According to r2SCAN+rVV10, monoclinic C14H10Br2HgN4S2 (space group C2/c) has a m*h,∥c of 1.4 m₀, an effective hole mass mh along the reciprocal axis a* of 16 m₀ and a hole mass along the b-axis of 20 m₀. According to r2SCAN+rVV10, triclinic C14H16N10O8S2 (space group P-1) has a hole effective mass at 17° from the normal to the ab plane of 20 m₀ and a m* of holes at 15° from the normal to (100) of 25 m₀.